Calculated properties

[r2SCAN+rVV10] monoclinic Mg2TeSe (30-1) (No. 8), outermost layer Mg, subsurface Mg2Te2Se2, from the bulk band edges: surface IP = 6.03 eV
[r2SCAN+rVV10] amorphous 87TiO2–9.3SiO2–3.6Nb2O5 (mol%) (remark: a learned potential made the glass): harmonic specific heat at 500 K = 0.803 J/g·K, harmonic specific heat at 600 K = 0.835 J/g·K
[r2SCAN+rVV10] film of A15 W(100) on t-HfO2(001) (remark: this method failed a lab check: work of separation): interfacial work of separation = 2.74 J m⁻²
[HSE06] fluorapatite (Ca5(PO4)3F): calculated E_gap = 7.48 eV